First-principles data

A Ta monovacancy in orthorhombic Rb<sub>2</sub>CuTaSe<sub>4</sub> (Fddd, no. 70) (under the most favorable growth conditions for the defect) was studied in r²SCAN+rVV10 with HSE06 band edges (remark: further charges may be stable), where its formation energy with Fermi level in mid gap equals 1.62 eV.
Within r²SCAN with HSE06 band edges, Al on the Si site in triclinic Ca<sub>2</sub>ZrTiSi<sub>2</sub>O<sub>10</sub> (P-1, no. 2) (under the most favorable growth conditions for the defect) is found to have a formation energy with Fermi level in mid gap of 0.75 eV.